[r2SCAN] Sr3Zn9In2 (space group Immm): average volume of strontium atoms by Bader partitioning = 19.0 Å³, average volume of zinc atoms by Bader partitioning = 20.9 Å³, average volume of indium atoms by Bader partitioning = 25.4 Å³
[r²SCAN+rVV10] Fm-3m Cs2PtCl6 (110) grown on Fd-3m Lu2Ti2O7 (110): work of separation W_sep = 0.532 J/m^2, shortest distance across the interface = 2.85 Å, interfacial dipole = 0.0688 eV
[r2SCAN] SnGa2K2 (space group I4/mmm, tetragonal): V_zz(Ga) = 8.43 ×10²¹ V/m², Ga-site field-gradient asymmetry parameter = 0.23, modulus of the gallium nuclear quadrupole coupling e²Qq/h = 34.9 MHz, frequency of the uppermost Ga NQR line = 17.6 MHz, V_zz(Sn) = 2.31 ×10²¹ V/m², Sn-site field-gradient asymmetry parameter = 0.00
[r²SCAN+D4] spinel cadmium chromite (space group Fd-3m, cubic): cell parameter a = 8.582 Å; vs experiment: a = 8.567 Å (spinel)
[r²SCAN shifted to the HSE06 gap] ordered Rb0.5K0.5F3 (space group C2/m, monoclinic): electronic dielectric constant = 4.76, E_onset (direct absorption, α = 1/μm) = 2.77 eV, calculated absorption onset energy minus bandgap = 0.00 eV, E_onset (direct absorption, α = 10/μm) = 2.77 eV, α_dir(589 nm) = 0.00 per μm, ideal solar conversion efficiency of a 0.5 micron thick PV cell without phonon-assisted absorption = 7.6 %
[r2SCAN] antiperovskite InSc3B (space group Pm-3m, cubic): interband ε_2 at 3 eV = 19, interband ε_2 at 5 eV = 11
[r²SCAN+rVV10] TlIn2PaSe4 (space group P2/m): Pa 6d PDOS per atom integrated over occupied states = 2.6, Pa 5f PDOS per atom integrated over occupied states = 1.7, occupied Pa 5f band centre relative to E_F = -1.45 eV, Se 4p PDOS per atom integrated over occupied states = 4.4, occupied Se 4p band centre relative to E_F = -3.34 eV
[MACE-MPA-0 (machine-learned potential)] CuYMgAsP (space group Cm, monoclinic): volume = 20 Å3/atom
[the study of doping limits (r²SCAN+rVV10, against HSE06's band edges)] ordered ZnTe0.25Se0.75 (space group P-43m, cubic): E_C − E_F at the n-type doping limit = -0.092 eV, E_F − E_V at the p-type doping limit = -0.36 eV
[r²SCAN+rVV10] CuPdBa2 (space group R3m, rhombohedral): E_form = -0.3 eV atom⁻¹
[r2SCAN] Cr2OSe (space group P21/m, monoclinic): shear modulus of elasticity = 25.2 GPa, Young's modulus = 69.1 GPa, Poisson coefficient = 0.37, mass per unit volume = 5.39 g/cm³, incompressibility K = 82.0 GPa, universal anisotropic index = 4.5
[r2SCAN] Al4PdY5 (space group P4/mmm, tetragonal): average partial charge on yttrium by Bader partitioning = 1.41 e, average partial charge on palladium by Bader partitioning = -1.75 e, average partial charge on aluminum by Bader partitioning = -1.33 e
[HSE06] Pt2NbGe3 (space group Pm, monoclinic): volume = 17 Å3/atom
[r²SCAN with spin-orbit coupling, self-consistent] BiMn2Sb (space group Pmmn, orthorhombic): MAE per unit volume K in r2SCAN with self-consistent spin-orbit coupling = 2.33 MJ/m³, self-consistent r2SCAN magnetic anisotropy energy per magnetic atom = 0.668 meV
[r²SCAN+rVV10] CH8N3O3P (space group P21, monoclinic): m_h* (∥ a) = 3.8 m_e
[r2SCAN] lithium tetrachloroaluminate (LiAlCl4) (space group P21/c, monoclinic), (100)-oriented surface, Cl termination above Cl and Al: vertical relaxation of surface chlorine (negative towards the centre of the slab) = -0.04 Å
[PBEsol] Pd5Ba (space group P6/mmm, hexagonal): mass per unit volume = 9.920 g/cm³, average nearest-neighbor distance = 2.758 Å, cell parameter a = 5.468 Å, c lattice constant = 4.328 Å, average Ba-site bond length (18 nearest neighbors) = 3.377 Å; vs experiment: density 9.66 g/cm³ (CaCu5 type, X-ray density, X-ray powder diffraction), a = 5.54, c = 4.33 Å (CaCu5 type, X-ray powder diffraction)
[r2SCAN] MnTl2LiCl6 (space group P-3m1, trigonal): mean combined spin moment of each Mn atom and the polarization it induces = 3.99 μ_B
[r²SCAN and r²SCAN+rVV10] In2Au2Se3S (space group C2, monoclinic): refractive index for light polarized at θ = 80° from z and φ = 180° from x = 2.781, refractive index n_b (E ∥ b) = 2.809, refractive index for light polarized at θ = 10° from z and φ = 0° from x = 2.876
[r2SCAN] PdRhNiTa (space group Pmmm, orthorhombic): mean imaginary dielectric constant ε₂ due to interband transitions at wavelengths of 800 to 2500 nm = 24
[r²SCAN+rVV10] C24H18CuN8O2 (space group P-1): elastic modulus c45 = -1.4 GPa, elastic modulus c46 = -0.4 GPa, elastic modulus c56 = -1.8 GPa
[HSE06] (0001)-oriented TiTl2F6 surface (space group P-3m1, trigonal), Tl termination above 3 F, from the bulk band edges: conduction band minimum below the vacuum level = 2.9 eV
[r2SCAN] Sn4Co4CaGe2 (space group I-42m, tetragonal): V_zz(Ca) = 3.92 ×10²¹ V/m², Ca-site field-gradient asymmetry parameter = 0.00, modulus of the calcium nuclear quadrupole coupling e²Qq/h = 3.87 MHz, frequency of the uppermost Ca NQR line = 0.829 MHz, V_zz(Co) = -4.50 ×10²¹ V/m², Co-site field-gradient asymmetry parameter = 0.14
[r²SCAN+rVV10 with HSE06 band edges] indium(III) bromide (InBr3) (space group R-3, rhombohedral), Mg(In) (remark: further charges may be stable): free-to-bound emission linewidth at room temperature (electron capture in charge state 0) = 0.61 eV